First-principles data

When Ca2CuZn4Si3 (space group P-4m2) is calculated with r2SCAN, the energy above the convex hull is 61 meV per atom, the cohesive energy of the solid is 3.12 eV/atom, the DOS at E_F is 0.24 per eV per atom, the unrenormalized Sommerfeld coefficient γ_0 is 5.7 mJ/(mol K²) and the density ρ is 4.67 g cm⁻³.

When RbCoPu₂S₄ (space group Cmcm, no. 63) is calculated with r2SCAN, the energy above the convex hull is 13 meV per atom, the cohesive energy of the solid is 4.68 eV/atom, the DOS at E_F is 0.26 per eV per atom, the unrenormalized Sommerfeld coefficient γ_0 is 4.88 mJ/(mol K²), the density ρ is 6.46 g cm⁻³ and the ΔH_f (incl. SOC) is -1.686 eV/atom.

We ran r2SCAN on NiAsTe (space group P2₁/c, no. 14) and found that its energy above the convex hull is 47 meV per atom, its cohesive energy of the solid is 3.47 eV/atom, its DOS at E_F is 0.57 per eV per atom, its unrenormalized Sommerfeld coefficient γ_0 is 4.02 mJ/(mol K²), its density ρ is 7.43 g cm⁻³ and its ΔH_f (incl. SOC) is -0.201 eV/atom.

When ScRhIrIn (space group F4̄3m, no. 216) is calculated with r2SCAN, the energy above the convex hull is 0.0 meV per atom, the cohesive energy of the solid is 5.58 eV/atom, the DOS at E_F is 0.21 per eV per atom, the unrenormalized Sommerfeld coefficient γ_0 is 1.92 mJ/(mol K²), the density ρ is 11.49 g cm⁻³ and the ΔH_f (incl. SOC) is -0.823 eV/atom.

We ran r2SCAN+rVV10 on Y₈AsP₃Te₄ (space group R3̄m, no. 166) and found that its energy above the convex hull is 15 meV per atom, its cohesive energy of the solid is 5.46 eV/atom, its DOS at E_F is 0.39 per eV per atom, its unrenormalized Sommerfeld coefficient γ_0 is 14.7 mJ/(mol K²), its density ρ is 5.56 g cm⁻³ and its ΔH_f (incl. SOC) is -1.806 eV/atom.

We ran r2SCAN on Nb3CrFe8 (space group R3m) and found that its energy above the convex hull is 41 meV per atom, its cohesive energy of the solid is 4.99 eV/atom, its DOS at E_F is 0.64 per eV per atom, its unrenormalized Sommerfeld coefficient γ_0 is 18.1 mJ/(mol K²) and its density ρ is 8.03 g cm⁻³.

We ran r2SCAN on Sc₈Co₂In (space group Imm2, no. 44) and found that its energy above the convex hull is 60 meV per atom, its cohesive energy of the solid is 4.19 eV/atom, its DOS at E_F is 0.53 per eV per atom, its unrenormalized Sommerfeld coefficient γ_0 is 13.9 mJ/(mol K²) and its density ρ is 4.29 g cm⁻³.

When VMn₂Al₃ (space group P4mm, no. 99) is calculated with r2SCAN, the energy above the convex hull is 75 meV per atom, the cohesive energy of the solid is 3.92 eV/atom, the DOS at E_F is 0.39 per eV per atom, the unrenormalized Sommerfeld coefficient γ_0 is 5.52 mJ/(mol K²) and the density ρ is 4.74 g cm⁻³.

When Ca₃TiNb₃N₈ (space group R3̄m, no. 166) is calculated with r2SCAN, the energy above the convex hull is 41 meV per atom, the cohesive energy of the solid is 5.94 eV/atom, the DOS at E_F is 0.17 per eV per atom, the unrenormalized Sommerfeld coefficient γ_0 is 5.9 mJ/(mol K²) and the density ρ is 4.95 g cm⁻³.

We ran r2SCAN on Ca₃Au₇Si₄ (space group Imm2, no. 44) and found that its energy above the convex hull is 31 meV per atom, its cohesive energy of the solid is 4.02 eV/atom, its DOS at E_F is 0.32 per eV per atom, its unrenormalized Sommerfeld coefficient γ_0 is 10.6 mJ/(mol K²), its density ρ is 10.05 g cm⁻³ and its ΔH_f (incl. SOC) is -0.552 eV/atom.

We ran r2SCAN on SrCaAgIn (space group F-43m) and found that its energy above the convex hull is 65 meV per atom, its cohesive energy of the solid is 2.66 eV/atom, its DOS at E_F is 0.69 per eV per atom, its unrenormalized Sommerfeld coefficient γ_0 is 6.56 mJ/(mol K²) and its density ρ is 4.96 g cm⁻³.

We ran r2SCAN on BaSr₂Au₄ (space group Immm, no. 71) and found that its energy above the convex hull is 0.0 meV per atom, its cohesive energy of the solid is 3.59 eV/atom, its DOS at E_F is 0.43 per eV per atom, its unrenormalized Sommerfeld coefficient γ_0 is 7.07 mJ/(mol K²), its density ρ is 8.96 g cm⁻³ and its ΔH_f (incl. SOC) is -0.815 eV/atom.

We ran r2SCAN on YRu2Ga2 (space group I4/mmm) and found that its energy above the convex hull is 42 meV per atom, its cohesive energy of the solid is 4.96 eV/atom, its DOS at E_F is 0.46 per eV per atom, its unrenormalized Sommerfeld coefficient γ_0 is 5.35 mJ/(mol K²) and its density ρ is 8.09 g cm⁻³.

We ran r2SCAN on HfZrNiCu (space group Amm2, no. 38) and found that its energy above the convex hull is 45 meV per atom, its cohesive energy of the solid is 5.44 eV/atom, its DOS at E_F is 0.73 per eV per atom, its unrenormalized Sommerfeld coefficient γ_0 is 6.92 mJ/(mol K²), its density ρ is 9.72 g cm⁻³ and its ΔH_f (incl. SOC) is -0.291 eV/atom.

We ran r2SCAN on Y₂NiN₂ (space group I4/mmm, no. 139) and found that its energy above the convex hull is 92 meV per atom, its cohesive energy of the solid is 5.97 eV/atom, its DOS at E_F is 0.13 per eV per atom, its unrenormalized Sommerfeld coefficient γ_0 is 1.50 mJ/(mol K²) and its density ρ is 6.16 g cm⁻³.

We ran r2SCAN on Zr₆CoNi (space group Amm2, no. 38) and found that its energy above the convex hull is 14 meV per atom, its cohesive energy of the solid is 5.62 eV/atom, its DOS at E_F is 0.95 per eV per atom, its unrenormalized Sommerfeld coefficient γ_0 is 17.92 mJ/(mol K²) and its density ρ is 6.97 g cm⁻³.

When ScPtCuAl (space group F4̄3m, no. 216) is calculated with r2SCAN, the energy above the convex hull is 70 meV per atom, the cohesive energy of the solid is 5.15 eV/atom, the DOS at E_F is 0.43 per eV per atom, the unrenormalized Sommerfeld coefficient γ_0 is 4.04 mJ/(mol K²), the density ρ is 8.93 g cm⁻³ and the ΔH_f (incl. SOC) is -0.846 eV/atom.

We ran r2SCAN on Ba₅Ga₅Ge (space group P6̄m2, no. 187) and found that its energy above the convex hull is 25 meV per atom, its cohesive energy of the solid is 3.12 eV/atom, its DOS at E_F is 0.44 per eV per atom, its unrenormalized Sommerfeld coefficient γ_0 is 11.4 mJ/(mol K²) and its density ρ is 5.53 g cm⁻³.

We ran r2SCAN on Y₂Pt₉Sn (space group P4/mmm, no. 123) and found that its energy above the convex hull is 0.0 meV per atom, its cohesive energy of the solid is 6.05 eV/atom, its DOS at E_F is 0.56 per eV per atom, its unrenormalized Sommerfeld coefficient γ_0 is 15.7 mJ/(mol K²), its density ρ is 16.81 g cm⁻³ and its ΔH_f (incl. SOC) is -0.791 eV/atom.

When Ba₂Cu₂SbAs (space group P6̄m2, no. 187) is calculated with r2SCAN+rVV10, the energy above the convex hull is 17 meV per atom, the cohesive energy of the solid is 3.95 eV/atom, the DOS at E_F is 0.11 per eV per atom, the unrenormalized Sommerfeld coefficient γ_0 is 1.62 mJ/(mol K²), the density ρ is 6.19 g cm⁻³ and the ΔH_f (incl. SOC) is -0.859 eV/atom.

When La₂ZnSi₂ (space group C2/m, no. 12) is calculated with r2SCAN, the energy above the convex hull is 41 meV per atom, the cohesive energy of the solid is 4.45 eV/atom, the DOS at E_F is 0.39 per eV per atom, the unrenormalized Sommerfeld coefficient γ_0 is 4.55 mJ/(mol K²) and the density ρ is 5.66 g cm⁻³.

When ordered Ba₀.₅Sr₀.₅Zn (space group P4/mmm, no. 123) is calculated with r2SCAN, the energy above the convex hull is 58 meV per atom, the cohesive energy of the solid is 1.84 eV/atom, the DOS at E_F is 0.67 per eV per atom, the unrenormalized Sommerfeld coefficient γ_0 is 3.14 mJ/(mol K²) and the density ρ is 4.67 g cm⁻³.

When MoCo₅ (space group P6̄2m, no. 189) is calculated with r2SCAN, the energy above the convex hull is 174 meV per atom, the cohesive energy of the solid is 4.70 eV/atom, the DOS at E_F is 0.95 per eV per atom, the unrenormalized Sommerfeld coefficient γ_0 is 13.38 mJ/(mol K²) and the density ρ is 9.55 g cm⁻³.

We ran r2SCAN on Sr2BiO4 (space group Pbam) and found that its energy above the convex hull is 41 meV per atom, its cohesive energy of the solid is 4.72 eV/atom, its DOS at E_F is 0.29 per eV per atom, its unrenormalized Sommerfeld coefficient γ_0 is 4.83 mJ/(mol K²), its density ρ is 6.57 g cm⁻³ and its ΔH_f (incl. SOC) is -2.187 eV/atom.

We ran r2SCAN on Nb2VRu5B2 (space group P4/mbm) and found that its energy above the convex hull is 0.0 meV per atom, its cohesive energy of the solid is 6.69 eV/atom, its DOS at E_F is 0.23 per eV per atom, its unrenormalized Sommerfeld coefficient γ_0 is 5.3 mJ/(mol K²) and its density ρ is 9.96 g cm⁻³.

When Pd₂RhSi (space group Fmmm, no. 69) is calculated with r2SCAN, the energy above the convex hull is 102 meV per atom, the cohesive energy of the solid is 5.07 eV/atom, the DOS at E_F is 0.59 per eV per atom, the unrenormalized Sommerfeld coefficient γ_0 is 5.52 mJ/(mol K²) and the density ρ is 10.2 g cm⁻³.

We ran r2SCAN on Sr₂Cu₂Au (space group C2/m, no. 12) and found that its energy above the convex hull is 65 meV per atom, its cohesive energy of the solid is 3.27 eV/atom, its DOS at E_F is 0.43 per eV per atom, its unrenormalized Sommerfeld coefficient γ_0 is 5.05 mJ/(mol K²), its density ρ is 6.47 g cm⁻³ and its ΔH_f (incl. SOC) is -0.313 eV/atom.

When Sr₂ZnGeN (space group P2₁/m, no. 11) is calculated with r2SCAN, the energy above the convex hull is 53 meV per atom, the cohesive energy of the solid is 3.39 eV/atom, the DOS at E_F is 0.39 per eV per atom, the unrenormalized Sommerfeld coefficient γ_0 is 4.55 mJ/(mol K²) and the density ρ is 4.67 g cm⁻³.

We ran r2SCAN on Ta₄WMn₅ (space group P4/mmm, no. 123) and found that its energy above the convex hull is 62 meV per atom, its cohesive energy of the solid is 5.64 eV/atom, its DOS at E_F is 0.29 per eV per atom, its unrenormalized Sommerfeld coefficient γ_0 is 6.8 mJ/(mol K²), its density ρ is 14.09 g cm⁻³ and its ΔH_f (incl. SOC) is -0.056 eV/atom.

We ran r2SCAN on Mg₃Cu₄Al₇ (space group C2/m, no. 12) and found that its energy above the convex hull is 73 meV per atom, its cohesive energy of the solid is 3.41 eV/atom, its DOS at E_F is 0.26 per eV per atom, its unrenormalized Sommerfeld coefficient γ_0 is 8.7 mJ/(mol K²) and its density ρ is 3.81 g cm⁻³.

We ran r2SCAN on Sr2Ni8P (space group Amm2) and found that its energy above the convex hull is 109 meV per atom, its cohesive energy of the solid is 4.20 eV/atom, its DOS at E_F is 0.65 per eV per atom, its unrenormalized Sommerfeld coefficient γ_0 is 16.8 mJ/(mol K²) and its density ρ is 7.00 g cm⁻³.

When MgFeCo₂C (space group C2/m, no. 12) is calculated with r2SCAN, the energy above the convex hull is 164 meV per atom, the cohesive energy of the solid is 4.61 eV/atom, the DOS at E_F is 0.33 per eV per atom, the unrenormalized Sommerfeld coefficient γ_0 is 3.85 mJ/(mol K²) and the density ρ is 6.16 g cm⁻³.